Simulation summary

| formula | space group | case | functional | work function [eV] | expt. |
|---|---|---|---|---|---|
| Ca4Fe9O17 | C2 | (001) surface, outermost layer O, subsurface Fe3O | r²SCAN | 3.8 | - |
| La3CS2 | Fddd | (001) surface, outermost layer a half layer of La2S2, subsurface S, C, 2 La, 2 La, C, S and La2S2 | r²SCAN | 2.4 | - |
| B20 nickel monosilicide | - | (110) surface, no spin | GGA-PBEsol | 4.8 | NiSi (Pnma): work function = 4.82 eV |
| Al2Hf5N3 | R-3m | (01-15) surface | r²SCAN | 3.7 | - |
| ZrTi4N | C2/c | (20-1) surface, ending in half a plane of N over ZrTi4 | r²SCAN | 4.3 | - |
| PrNi5 | P6/mmm | (10-11) surface, ending in Ni over Ni and Ni | r²SCAN | 4.3 | - |
| ordered Mg0.5Zn0.5HfRh2 | R-3m | (0001) surface, outermost layer Mg, subsurface Rh | r²SCAN | 3.6 | - |
| HfSTe | - | Br substituting for S in a sheet, 8.33% Br | GGA-PBEsol | 4.8 | - |
| IrIn3 | P42/mnm | (100) surface, outermost layer a half layer of In, subsurface IrIn2 | r²SCAN | 4.2 | - |
| Pd2Cu11Zn7 | P4/mmm | (115) surface | r²SCAN | 4.8 | - |
| MnNi2 | I41/amd | (100) surface | r²SCAN | 4.4 | - |
| Sc8C4N | R-3m | (0001) surface, outermost layer N, subsurface 3 Sc | r²SCAN | 3.9 | - |